Computed values

1. Y₂Mn₃Ni(213̄1) surface (space group R3̄m, No. 166): r2SCAN specific surface energy 1.42 J m⁻²
2. Ca3Pt2Ga2 (space group Pbcm), (210) surface: r2SCAN specific surface energy 0.94 J m⁻²
3. orthorhombic lithium copper vanadate(001) surface: r2SCAN (remark: may be polar) specific surface energy 1.08 J m⁻²
4. Ti7Mn8Sn5 (space group I4/m), (312) surface: r2SCAN specific surface energy 1.37 J m⁻²
5. Ta₃Ir₁₂As₂(010) surface (space group C222, No. 21): r2SCAN specific surface energy 0.25 J m⁻²
6. HfZr2Ag (space group P4/mmm), (110) surface, 11.1 Å film: LDA (remark: doubtful: it includes the strain energy of another functional's geometry) specific surface energy 2.06 J m⁻²
7. tetragonal iron disilicide(101) surface, d_slab = 9.5 Å: MACE-MPA-0 (machine-learned potential) specific surface energy 1.65 J m⁻²
8. CoNiAs(102) surface (space group Amm2, No. 38): r2SCAN specific surface energy 1.03 J m⁻²
9. monoclinic calcium gallate(111̄) surface: r2SCAN specific surface energy 1.22 J m⁻²
10. Ta₄C₃SCl(0001) surface (space group R3m, No. 160): PBEsol specific surface energy 0.05 J m⁻²
11. Zr9Re4P (space group P63/mmc), (21-31) surface: r2SCAN specific surface energy 2.16 J m⁻²
12. Ti₅MoC₆(101̄) surface (space group C2/m, No. 12), terminated by Ti₅MoC₆ over Ti₅MoC₆: r2SCAN specific surface energy 1.58 J m⁻²
13. SrPdCd₂(010) surface (space group Cmcm, No. 63): r2SCAN specific surface energy 0.67 J m⁻²
14. NaWO3 (space group Im-3), (301) surface: r2SCAN specific surface energy 1.21 J m⁻²
15. Cr₄Ni(010) surface (space group Fmmm, No. 69), d_slab = 3.9 Å: r2SCAN specific surface energy 3.06 J m⁻²
16. Ta₄Ir(101) surface (space group I4/m, No. 87), d_slab = 9.0 Å: PET-OMAD-S (machine-learned potential) specific surface energy 2.98 J m⁻²